crystal  symmetry  system  functional  VBM depth below vacuum [eV]  measured
Nb2O5  Cmmm  (110) surface  r²SCAN  6.66  Nb2O5 (phase not stated): surface ionisation energy 7.79 eV